Simulation summary

Bi₃TaO₇ (C222₁, orthorhombic)
functional: r2SCAN+rVV10
magnetic moment per atom: 0.00 μ_B/atom

Ca₂GdRuO₆ (Pc, monoclinic)
functional: r2SCAN meta-GGA
magnetic moment per atom: 0.00 μ_B/atom

CdGaAsSe (R3m, rhombohedral)
functional: r2SCAN+rVV10
magnetic moment per atom: 0.00 μ_B/atom

Sr₂CuO₂I₂ (I4/mmm, tetragonal)
functional: r2SCAN+rVV10
magnetic moment per atom: 0.00 μ_B/atom

Hf₂Fe₇ (C2/m, monoclinic)
functional: OFR2
magnetic moment per atom: 1.54 μ_B/atom

SnSeS (P3m1, trigonal)
functional: HSE06+D3
magnetic moment per atom: 0.00 μ_B/atom

CaScRuO₆ (P3̄1c, trigonal)
functional: r2SCAN meta-GGA
magnetic moment per atom: 0.11 μ_B/atom

CeHBr₂ (R3m, rhombohedral)
functional: r2SCAN+rVV10
magnetic moment per atom: 0.00 μ_B/atom

YMn₂Ga₅ (I4/mmm, tetragonal)
functional: r2SCAN meta-GGA
magnetic moment per atom: 0.00 μ_B/atom

Mo₂FePt₉ (P4/mmm, tetragonal), with the lattice vectors of Cr₂FePt₉
functional: HSE12
magnetic moment per atom: 0.77 μ_B/atom

PbNiC₂O₆ (R3̄m, rhombohedral), under 5 GPa
functional: HSE06 hybrid DFT
magnetic moment per atom: 0.20 μ_B/atom

Ag₂HgSnTe₂S₂ (C2, monoclinic)
functional: r2SCAN+rVV10
magnetic moment per atom: 0.00 μ_B/atom